Computed values

We ran r²SCAN+U on Fe3(P2O7)2 (P2_1/c, No. 14) and found that its magnetic moment is 0.00 μB/formula unit. We ran r²SCAN on Ti4Fe7CuSn2Ge2 (Cmm2) and found that its magnetic moment is 1.4 μB/formula unit. When hexagonal Mn3Ga is calculated with PBEsol, the magnetic moment is 3.04 μB/formula unit. When Na2Ta7Nb2C9 (I4/mmm, No. 139) is calculated with revTPSS, the magnetic moment is 0.00 μB/formula unit. We ran r²SCAN on Ti3BeB5 (Cmcm) and found that its magnetic moment is 0.00 μB/formula unit. We ran r²SCAN+D4 on GaSeBr4Cl3 (R3m, No. 160) and found that its magnetic moment is 0.00 μB/formula unit. When ZrMoSi (Pnma, No. 62) is calculated with r²SCAN, the magnetic moment is 0.00 μB/formula unit. When CoTe2I4 (P2/c, No. 13) is calculated with r²SCAN+U+rVV10, the magnetic moment is 0.00 μB/formula unit. We ran r²SCAN+rVV10 on MgSe (P42/mnm) and found that its magnetic moment is 0.00 μB/formula unit. When Rh4CuAl3 (Pmmm, No. 47) is calculated with r²SCAN, the magnetic moment is 0.00 μB/formula unit. When Mg5CdS6 (C2/m, No. 12) is calculated with r²SCAN, the magnetic moment is 0.00 μB/formula unit. We ran r²SCAN+rVV10 on beta-germanium diselenide (P2_1/c, No. 14) and found that its magnetic moment is 0.00 μB/formula unit.